| Crystal | Symmetry | Functional | Cell volume V (Z = 2) [Å³] |
|---|---|---|---|
| LiSeO2F | P21/m, monoclinic | HSE06 | 146.1 |